Simulation summary

With r2SCAN, we obtain for TlAsClF₃ in P1̄, triclinic a distance between the nearest arsenic and fluorine atoms of 1.75 Å, a distance between the nearest arsenic and chlorine atoms of 2.99 Å and a distance between the nearest thallium and fluorine atoms of 3.00 Å.
Calculations on K₂PbCdF₆ in P2₁/c, monoclinic with r2SCAN yield a distance between the nearest cadmium and fluorine atoms of 2.23 Å, a distance between the nearest lead and fluorine atoms of 2.43 Å and a distance between the nearest potassium and fluorine atoms of 2.63 Å.
Calculations on NiSiP₂ in P4̄m2, tetragonal with r2SCAN yield a distance between the nearest nickel and phosphorus atoms of 2.19 Å and a distance between the nearest silicon and phosphorus atoms of 2.25 Å.
With r2SCAN, we obtain for Ag₅SeF₂ in Cm, monoclinic a distance between the nearest silver and fluorine atoms of 2.34 Å and a distance between the nearest silver and selenium atoms of 2.74 Å.
With r2SCAN, we obtain for La₄CS₃ in P2/c, monoclinic a distance between the nearest lanthanum and carbon atoms of 2.66 Å and a distance between the nearest lanthanum and sulfur atoms of 2.90 Å.
Calculations on YScNi₂Si₄ in Amm2, orthorhombic with r2SCAN yield a distance between the nearest nickel and silicon atoms of 2.18 Å, a distance between the nearest scandium and silicon atoms of 2.93 Å and a distance between the nearest yttrium and silicon atoms of 2.96 Å.
Calculations on CaLa2Ni4Al2 in C2/m with r2SCAN yield a distance between the nearest nickel and aluminum atoms of 2.37 Å, a distance between the nearest calcium and nickel atoms of 2.85 Å and a distance between the nearest lanthanum and nickel atoms of 2.88 Å.
Calculations on La₈P₄Se₃ in C2/m, monoclinic with r2SCAN+rVV10 yield a distance between the nearest lanthanum and phosphorus atoms of 2.94 Å and a distance between the nearest lanthanum and selenium atoms of 3.01 Å.
Calculations on C₉H₁₃ClCuN₂O₃ in P2₁, monoclinic with r2SCAN+rVV10 yield a distance between the nearest hydrogen and oxygen atoms of 0.98 Å, a distance between the nearest hydrogen and carbon atoms of 1.08 Å, a distance between the nearest carbon and oxygen atoms of 1.27 Å, a distance between the nearest nitrogen and carbon atoms of 1.31 Å, a distance between the nearest nitrogen and copper atoms of 1.91 Å and a distance between the nearest copper and chlorine atoms of 2.22 Å.
Calculations on La₂GaN₃ in C2/c, monoclinic with r2SCAN yield a distance between the nearest gallium and nitrogen atoms of 1.91 Å and a distance between the nearest lanthanum and nitrogen atoms of 2.46 Å.
With r2SCAN+U, we obtain for V3O5 in P2/c a distance between the nearest vanadium and oxygen atoms of 1.73 Å.
Calculations on PbZr₃O₇ in P2₁/m, monoclinic with r2SCAN yield a distance between the nearest zirconium and oxygen atoms of 1.93 Å and a distance between the nearest lead and oxygen atoms of 2.27 Å.
With r2SCAN, we obtain for PrRh₂Sn₄ in Pnma, orthorhombic a distance between the nearest rhodium and tin atoms of 2.70 Å and a distance between the nearest praseodymium and tin atoms of 3.18 Å.
Calculations on monoclinic InSe in C2/m with r2SCAN+rVV10 yield a distance between the nearest indium and selenium atoms of 2.68 Å.
Calculations on C₉H₁₀N₂ in P2₁, monoclinic with r2SCAN+rVV10 yield a distance between the nearest hydrogen and nitrogen atoms of 1.02 Å, a distance between the nearest carbon and hydrogen atoms of 1.08 Å and a distance between the nearest carbon and nitrogen atoms of 1.37 Å.
With r2SCAN, we obtain for Ag₂MgZr₂F₁₄ in C2/m, monoclinic a distance between the nearest magnesium and fluorine atoms of 1.99 Å, a distance between the nearest zirconium and fluorine atoms of 2.00 Å and a distance between the nearest silver and fluorine atoms of 2.02 Å.
With r2SCAN, we obtain for Cu₂PtSn in Pmmn, orthorhombic a dNN(Cu–Cu) of 2.62 Å, a distance between the nearest copper and platinum atoms of 2.70 Å and a distance between the nearest platinum and tin atoms of 2.73 Å.
With r2SCAN, we obtain for Zn₃InGaO₆ in R3m, rhombohedral a distance between the nearest gallium and oxygen atoms of 1.90 Å, a distance between the nearest zinc and oxygen atoms of 1.95 Å and a distance between the nearest indium and oxygen atoms of 2.18 Å.
Calculations on VCoP in Pnma, orthorhombic with r2SCAN yield a distance between the nearest cobalt and phosphorus atoms of 2.20 Å and a distance between the nearest vanadium and phosphorus atoms of 2.41 Å.
With r2SCAN+rVV10, we obtain for CsRbAgCl₄ in Cmcm, orthorhombic a distance between the nearest silver and chlorine atoms of 2.52 Å, a distance between the nearest rubidium and chlorine atoms of 3.34 Å and a distance between the nearest cesium and chlorine atoms of 3.35 Å.
Calculations on LiHgGaCl₄ in C2/m, monoclinic with r2SCAN+rVV10 yield a distance between the nearest gallium and chlorine atoms of 2.18 Å, a distance between the nearest lithium and chlorine atoms of 2.38 Å and a distance between the nearest mercury and chlorine atoms of 3.49 Å.
With r2SCAN, we obtain for SrCa12Mg6 in R-3 a distance between the nearest calcium and magnesium atoms of 3.40 Å and a distance between the nearest strontium and magnesium atoms of 3.43 Å.
Calculations on Ag₄Au in C2/m, monoclinic with r2SCAN yield a dNN(Ag–Ag) of 2.89 Å and a distance between the nearest silver and gold atoms of 2.90 Å.
Calculations on In7GaP8 in F-43m with r2SCAN+rVV10 yield a distance between the nearest gallium and phosphorus atoms of 2.41 Å and a distance between the nearest indium and phosphorus atoms of 2.52 Å.
With r2SCAN, we obtain for EuZnAsF in P4/nmm a distance between the nearest europium and fluorine atoms of 2.49 Å and a distance between the nearest zinc and arsenic atoms of 2.56 Å.
With r2SCAN, we obtain for Mg2IrZn3 in R-3m a dNN(Zn–Zn) of 2.53 Å, a distance between the nearest iridium and zinc atoms of 2.57 Å and a distance between the nearest magnesium and zinc atoms of 2.93 Å.
Calculations on EuPuF₆ in R3̄m, rhombohedral with r2SCAN+U yield a distance between the nearest plutonium and fluorine atoms of 2.24 Å and a distance between the nearest europium and fluorine atoms of 2.31 Å.
Calculations on K3MnPu2S6 in C2/m with r2SCAN+rVV10 yield a distance between the nearest manganese and sulfur atoms of 2.68 Å, a distance between the nearest plutonium and sulfur atoms of 2.74 Å and a distance between the nearest potassium and sulfur atoms of 3.14 Å.
With r2SCAN+U, we obtain for SrZnNiF₆ in P3̄1c, trigonal a distance between the nearest nickel and fluorine atoms of 2.01 Å, a distance between the nearest zinc and fluorine atoms of 2.03 Å and a distance between the nearest strontium and fluorine atoms of 2.44 Å.
With r2SCAN+rVV10, we obtain for AgMgSnSe₄ in Imma, orthorhombic a distance between the nearest silver and selenium atoms of 2.54 Å, a distance between the nearest tin and selenium atoms of 2.65 Å and a distance between the nearest magnesium and selenium atoms of 2.69 Å.
With r2SCAN+rVV10, we obtain for Cs3Ag2MgBr9 in P-3m1 a distance between the nearest magnesium and bromine atoms of 2.66 Å, a distance between the nearest silver and bromine atoms of 2.67 Å and a distance between the nearest cesium and bromine atoms of 3.78 Å.
With r2SCAN, we obtain for Sr2MgZn2 in C2/c a dNN(Zn–Zn) of 2.57 Å, a distance between the nearest magnesium and zinc atoms of 2.95 Å and a distance between the nearest strontium and zinc atoms of 3.36 Å.